crystal; space group; theory; remark; net moment [μB per formula unit]
NiV3O6F2; Amm2; r²SCAN; another spin order may be lower; 5.00
LiNa₁₅Rb₄O₁₀; No. 5; r²SCAN; -; 0.00
Zn₂Ir₄FeZr; No. 123; r²SCAN; -; 4.23
Co₇Mo₃W₃; No. 160; LDA; another spin order may be lower; 0.84
Al₂Dy₆O; No. 225; HSE; another spin order may be lower; 33.65
Ni₂Sc₃Si; No. 227; r²SCAN; -; 0.50
Al₂RuFe; No. 139; r²SCAN; -; 0.00
WMg₂O₅; No. 63; r²SCANh; -; 0.00
ZrP; Fm-3m; r²SCAN; -; 0.00
antiperovskite AgMn₃N; -; BEEF-vdW; not the ground state; 10.14
α-NiS; No. 194; GGA-PBE; -; 0.00
MnK₂As₂O₇; No. 113; r²SCAN+U; -; 0.00
TaZr₂GaO₈; No. 82; r²SCAN; -; 0.00
Zn₂GeO₄; No. 121; r²SCAN; -; 0.00
CoCu3; Cmmm; BLYP; another spin order may be lower; 1.32
RbCr3O8; C2/m; r²SCAN+rVV10; -; 0.00